First-principles data

We ran hybrid DFT (HSE06) on Y6AlCr2N3 (C2/m) (remark: not the ground state) and found that its conventional cell volume is 487.9 Å³ and its number of formula units Z is 2. When In7PAs4Sb2 (R3m) is calculated with PET-MAD-S 1.6 (machine-learned potential), the conventional cell volume (hexagonal axes, 42 atoms) is 1250 Å³ and the volume per atom is 29.76 Å³. When Mg6GaSn2 (Immm) is calculated with DFT (r2SCAN), the conventional cell volume is 443.3 Å³ and the number of formula units Z is 2. We ran DFT (PBEsol) on Sr2Te3Se (P1) and found that its conventional cell volume is 200.5 Å³ and its number of formula units Z is 1. When lanthanum gold antimonide (La2Au3Sb) (Pmm2) is calculated with MACE-MPA-0 (machine-learned potential), the conventional cell volume is 154.7 Å³ and the number of formula units Z is 1. When Ru3Ir2Si5 (C2/m) is calculated with DFT (PBEsol), the conventional cell volume (20 atoms) is 254.2 Å³. We ran DFT (PBEsol) on Sc2CoSi2 (C2/m) and found that its conventional cell volume (20 atoms) is 313.1 Å³ and its volume per atom is 15.66 Å³. We ran DFT (PBEsol) on praseodymium cobalt chromium oxide (Pr2CoCrO6) (R-3) and found that its conventional cell volume (hexagonal axes, Z = 3) is 322.8 Å³. When cesium potassium thallium selenide (CsKTl2Se4) (I422) is calculated with DFT-LDA, the conventional cell volume is 475.0 Å³, the number of formula units Z is 2 and the volume per atom is 29.68 Å³. We ran DFT (PBEsol) on lanthanum bismuth selenide (La5Bi4Se) (Immm) and found that its conventional cell volume (20 atoms) is 673.6 Å³. When strontium lanthanum copper selenide (SrLaCuSe3) (P21/m) is calculated with PET-OMAD-S (machine-learned potential), the conventional cell volume is 320.7 Å³ and the number of formula units Z is 2. When L12 ThRh3 is calculated with DFT (r2SCAN), the conventional cell volume is 69.06 Å³ and the number of formula units Z is 1.